Simulation summary

a learned potential, harmonic, on a structure that the potential relaxed and DFT didn't run on BaTeF6 (Pm) finished: upper edge divided by lower edge of the lowest-frequency gap in the phonon spectrum computed with a machine-learning force field (1 without a gap) = 1.03, ZPE (MLIP) = 46.7 meV atom⁻¹, MLIP vibrational entropy S_vib at 298 K = 227.2 J/(mol K)
PBEsol, harmonic run on K4CdP2 (R-3m), element: K finished: ω_upper/ω_lower for the first phonon band gap (PBEsol, 1 if none) = 1.65, zero-point vibrational energy calculated with PBEsol = 22.8 meV atom⁻¹, vibrational entropy at 298 K (PBEsol) = 298.2 J/(mol K), PBEsol harmonic phonon heat capacity CV at 298 K = 168.0 J/(mol K), average K vibrational frequency (PBEsol) = 98 1/cm, DFT-PBEsol per-axis ⟨u²⟩^(1/2) of K at T = 298 K = 0.180 angstrom
PET-OMat, quasi-harmonic to first order, at constant pressure, on a structure that the potential relaxed and DFT didn't run on TmTl7 (Fm-3m) finished: heat capacity at constant pressure at 300 K by a learned potential = 210.4 J/(mol K)
a learned potential, quasi-harmonic to first order, at constant pressure, on a structure that the potential relaxed and DFT didn't run on orthorhombic Ga4Pt4Dy3 (Immm) finished: heat capacity at constant pressure at 300 K by a learned potential = 271 J/(mol K)